Li2SrSnTe3Se [Cm]
functional: r2SCAN+D3(BJ)-ATM
remark: doubtful: it includes the strain energy of another functional's geometry
energy of formation: -1.09 eV per atom